Simulation summary

monoclinic PdC10N2H10I2 (C2/m, monoclinic) by r2SCAN+rVV10 => conduction-band effective mass along the [101] axis 0.32 m0, electron effective mass along the b axis 37 m0, conduction-band effective mass at 18° from [10−1] 43 m0
Nb2O3 (R-3) by r2SCAN => effective mass of electrons in the (001) plane 4.3 m0, electron m* (∥ c) 9.2 m0
orthorhombic Mg3Nb2O8 (Cmce, orthorhombic) by r2SCAN => electron m* (∥ c) 2.1 m0, electron effective mass along the b axis 3.6 m0, electron mass parallel to the a-axis 8.8 m0
NaVWO6 (Cm) by r2SCAN => electron effective mass along the b axis 3.6 m0, electron m* at 5° relative to the a axis 33 m0
Li4BiGaO6 (C2) by r2SCAN => electron effective mass along the b axis 0.57 m0, m_e* at 7° from the (100) plane normal 0.58 m0, m_e* at 7° from c 0.82 m0
monoclinic NdY2In3Se6 (C2/m, monoclinic) by r2SCAN+rVV10 => electron mass parallel to the a-axis 0.48 m0, electron effective mass along the b axis 0.52 m0, effective electron mass along c* 5.8 m0
monoclinic ThI2Cl2 (C2/m, monoclinic) by r2SCAN+rVV10 => electron m* at 14° relative to the a axis 4.7 m0, electron effective mass along the b axis 6.9 m0, electron effective mass in a direction tilted 14 degrees from the perpendicular to the ab plane 8.8 m0
trigonal WMoS4 (P-3m1, trigonal) by r2SCAN+rVV10 => effective mass of electrons in the (001) plane 0.54 m0, electron m* (∥ c) 5.1 m0
monoclinic CH5N7O3 (C2/c, monoclinic) by r2SCAN+rVV10 => electron effective mass along the b axis 2.9 m0, m_e* at 9° from the (100) plane normal 16 m0, m_e* at 9° from c 25 m0
hexagonal BaTe (barium telluride) (P63/mmc, hexagonal) by r2SCAN+rVV10 => effective mass of electrons in the (001) plane 0.65 m0, electron m* (∥ c) 0.37 m0
monoclinic Ba2Hg(BO3)2 (C2/m, monoclinic) by r2SCAN => electron effective mass along the b axis 0.38 m0, electron effective mass in a direction tilted 14 degrees from the perpendicular to the ab plane 0.58 m0, electron m* at 14° relative to the a axis 1.2 m0
triclinic CsAsBrF3 (P-1, triclinic) by r2SCAN => conduction-band effective mass at 7° from [1−10] 2.3 m0, conduction-band effective mass at 26° from [110] 7.7 m0, electron effective mass in a direction tilted 15 degrees from the perpendicular to the ab plane 15 m0
rhombohedral Na3Cr3SnS8 (R-3m, rhombohedral) by r2SCAN => effective mass of electrons in the (001) plane 0.39 m0, electron m* (∥ c) 1.8 m0
C14H16S4 (P-1) by r2SCAN+rVV10 => electron effective mass along the b axis 1.7 m0, electron m* at 2° relative to the a axis 8.6 m0
CsNbWO6 (Imma) by r2SCAN => electron mass parallel to the a-axis 0.68 m0, electron m* (∥ c) 1.3 m0, electron effective mass along the b axis 1.5 m0
triclinic C5H10N2O7P2 (P-1, triclinic) by r2SCAN+rVV10 => conduction-band effective mass at 6° from [111] 7.8 m0, conduction-band effective mass at 10° from [1−10] 15 m0, conduction-band effective mass at 18° from [11−1] 39 m0